## Cs₃AlO₃ [P2₁/c, #14]
r2SCAN results
field gradient Vzz (Al): 2.96 ×10²¹ V/m²
field gradient's asymmetry (Al): 0.32
quadrupole coupling size (Al): 10.5 MHz
highest NQR line (Al): 3.08 MHz

## ScHf₃Si₄ [Pm, #6]
r2SCAN results
field gradient Vzz (Sc): 0.55 ×10²¹ V/m²
field gradient's asymmetry (Sc): 0.75
quadrupole coupling size (Sc): 2.92 MHz
highest NQR line (Sc): 0.588 MHz